Within r2SCAN meta-GGA, Mg3Ag6Ga2 [C2/m] is found to have a product of resistivity and electron mean free path along the least favourable axis of 16.9 ×10⁻¹⁶ Ω m².

cubic NbVMoFe [F-43m] was studied in r2SCAN meta-GGA, where its calculated band gap equals 0.0 eV.

rhombohedral Sr3Ta4O12F2 [R-3m] was studied in r2SCAN meta-GGA, where its Ta 5d orbital occupancy per atom equals 2.3, its DOS-weighted average of E − E_VBM over occupied Ta 5d states equals -3.72 eV, its O 2p orbital occupancy per atom equals 5.0, its DOS-weighted average of E − E_VBM over occupied O 2p states equals -2.37 eV, its F 2p orbital occupancy per atom equals 5.7 and its DOS-weighted average of E − E_VBM over occupied F 2p states equals -3.23 eV.

triclinic Cu10Sn5Te13I2 [P1] (dopants on mutually distant sites) was studied in r2SCAN+SOC (remark: doubtful: the average over energy may be far from the value at the Fermi level itself, and can even change the other way), where its mean density of states in a window of roughly ±0.4 eV centred on E_F equals 0.297 states/eV per atom.

Within r2SCAN meta-GGA, hexagonal LuAgSi [P-62m] is found to have a partial DOS of Lu 5d states at E_F per eV and Lu atom of 0.24, a partial DOS of Lu 4f states at E_F per eV and Lu atom of 0.001, a partial DOS of Ag 4d states at E_F per eV and Ag atom of 0.024 and a partial DOS of Si 3p states at E_F per eV and Si atom of 0.10.

Within r2SCAN meta-GGA, hexagonal Ti6BAs2 [P-62m] is found to have a magnitude of e²qQ/h at the As site of 5.74 MHz and a highest-frequency As NQR line of 2.87 MHz.

Within r2SCAN+rVV10, monoclinic ZrGeF6 [P2/c] (remark: without LO-TO splitting) is found to have a highest phonon wavenumber at q = 0 (without LO–TO splitting) of 571 cm^-1.

Y2PtZn [Fm-3m] was studied in r2SCAN meta-GGA, where its interband part of Im ε(ω) at a photon energy of 0.5 eV equals 136, its interband part of Im ε(ω) at a photon energy of 0.75 eV equals 61, its interband part of Im ε(ω) at a photon energy of 1 eV equals 24, its interband part of Im ε(ω) at a photon energy of 1.25 eV equals 11, its interband part of Im ε(ω) at a photon energy of 1.5 eV equals 6.5 and its interband part of Im ε(ω) at a photon energy of 2 eV equals 6.7.

Within r2SCAN meta-GGA, the (100) surface of WCoB [Pnma] (ending in B over Co) is found to have a work function Φ of 5.3 eV.

MgTe9 [C2] (temperature: 600, bands: hse06, carriers: holes, doping: 19) was studied in AMSET without the carriers' screening of phonons (r2SCAN's bands fitted to HSE06's, with spin-orbit coupling), where its AMSET-calculated hole mobility μ_h at 600 K equals 34 cm²/Vs, its hole mobility μ_h at 600 K along the second-highest-mobility axis (AMSET) equals 42 cm²/Vs, its ratio of POP to total scattering rate for holes in the pristine crystal at T = 600 K equals 88 %, its inverse hole lifetime due to polar phonons in the impurity-free crystal at 600 K equals 55.3 per ps, its hole drift mobility μ computed using AMSET at a carrier density of 10¹⁹ cm⁻³ and 600 K equals 31 cm²/Vs and its hole conductivity σ_p from AMSET (10¹⁹ holes/cm³, 600 K) equals 49 S/cm.

Within MACE-MPA-0+D3(BJ) (machine-learned potential), monoclinic PbCl4 (lead tetrachloride) [C2/c] is found to have a lowest optical phonon frequency at Γ (imaginary shown as negative) of 27.57 cm^-1.

CsIn(HPO4)2 [P-1] was studied in r2SCAN meta-GGA, where its stiffness matrix element C11 equals 74.6 GPa, its stiffness matrix element C12 equals 31.5 GPa, its stiffness matrix element C13 equals 29.5 GPa, its stiffness matrix element C22 equals 109 GPa, its stiffness matrix element C23 equals 41.1 GPa and its stiffness matrix element C33 equals 88.6 GPa.

Within HSE06 hybrid DFT, wolframite-type scandium tantalate is found to have a calculated direct gap E_g^dir of 5.83 eV.

Within r2SCAN meta-GGA, Sc6N2S [C2/m] is found to have a first-neighbor distance r(Sc–N) of 2.22 Å and a first-neighbor distance r(Sc–S) of 2.48 Å.

Within r2SCAN+SOC, monoclinic SrHg2Sn2 [C2/m] (remark: The undoped crystal's own electrons and holes change the coefficient by 10 μV/K or more up to 10²¹ per cm³ at 300 K, up to 10²¹ at 600 K and up to 10²¹ at 900 K, and the second set's often at heavier doping and lower temperature too. Those values, of which some even have their sign reversed, hang on the overlap, and on giving electrons and holes the same relaxation time. r2SCAN can close a real gap) is found to have a σ/τ (no doping, third principal direction, T = 300 K) of 100 ×10¹⁸ per Ω m s, a σ/τ (no doping, third principal direction, T = 600 K) of 100 ×10¹⁸ per Ω m s and a σ/τ (no doping, third principal direction, T = 900 K) of 100 ×10¹⁸ per Ω m s.

Within PET-OMAD-S (machine-learned potential), monoclinic Ba2SrWO6 [C2/m] (+2.25% isotropic strain within the (010) plane) is found to have an E(ε) − E(0) of 8.702 meV atom⁻¹ and a mean in-plane stress σ_∥ (positive = tensile) of 3.776 GPa.